DFT results

| compound | symmetry | method | result |
|---|---|---|---|
| Ca2Pd3AuGa4 | P-4m2 | r²SCAN | Ga 4p PDOS per atom integrated over occupied states 2.4; Ga 4p-band center vs. EF (occupied states) -2.95 eV |
| NbV2In | P4/mmm | r²SCAN | In 5p PDOS per atom integrated over occupied states 2.5; In 5p-band center vs. EF (occupied states) -3.02 eV |
| DyFe6Sn6 | Cmcm | r²SCAN | Dy 5d PDOS per atom integrated over occupied states 2.6; Dy 5d-band center vs. EF (occupied states) -2.94 eV; Fe 3d PDOS per atom integrated over occupied states 6.8; Fe 3d-band center vs. EF (occupied states) -2.88 eV; Sn 5s PDOS per atom integrated over occupied states 1.4; Sn 5s-band center vs. EF (occupied states) -8.10 eV |
| CeIrIn5 | P4/mmm | r²SCAN | Ce 5d PDOS per atom integrated over occupied states 2.6; Ce 5d-band center vs. EF (occupied states) -2.48 eV; Ce 4f PDOS per atom integrated over occupied states 1.1; Ce 4f-band center vs. EF (occupied states) -0.53 eV; Ir 5d PDOS per atom integrated over occupied states 8.1; Ir 5d-band center vs. EF (occupied states) -2.62 eV |